Simulation summary

Q: What does PBEsol+DMFT give for Ni8Co2Rh in C2/m, monoclinic ((010) in-plane biaxial strain of -2.4%)?
A: The coefficient of the T-linear term in the electronic heat capacity is 178.8 mJ/(mol K²).

Task: estimate the DFT-r2SCAN result for In4AgCa5 in P4/mmm, tetragonal.
Answer: E_above_hull 15 meV per atom, cohesive energy (E_coh) 2.80 eV per atom, D(EF) 0.48 per eV per atom, bare linear specific-heat coefficient γb 11.2 mJ/(mol K²) and density 4.61 g cm⁻³

Q: What does r2SCAN+rVV10 give for Y2NBr2Cl in C2/m, monoclinic?
A: The constant-volume heat capacity at 50 K is 40.8 J/(mol K), the constant-volume heat capacity at 100 K is 87.0 J/(mol K), the constant-volume heat capacity at 200 K is 122.4 J/(mol K), the constant-volume heat capacity at 298 K is 135.0 J/(mol K), the constant-volume heat capacity at 600 K is 145.2 J/(mol K) and the constant-volume heat capacity at 1000 K is 148.2 J/(mol K).

Task: estimate the DFT-r2SCAN result for PtNi3La2As4 in P-4m2, tetragonal.
Answer: cohesive energy (E_coh) 4.84 eV per atom, D(EF) 0.40 per eV per atom, bare linear specific-heat coefficient γb 9.4 mJ/(mol K²), density 8.90 g cm⁻³ and E_form (SOC) -0.939 eV per atom